Mg3CoO4 (space group Cmmm), at a temperature of 300 K; r²SCAN+U; lattice thermal conductivity (a): 28 W/(m K); lattice thermal conductivity (b): 26 W/(m K); lattice thermal conductivity (c): 31 W/(m K)
YSc4 (space group I4/mmm); DFT (r2SCAN); elastic constant C33: 54.35 GPa; elastic constant C44: 29.82 GPa; Poisson's ratio (Hill average): 0.349; longitudinal speed of sound in a polycrystal: 4.578 km/s; transverse speed of sound in a polycrystal: 2.206 km/s; elastic Debye temperature: 247.4 K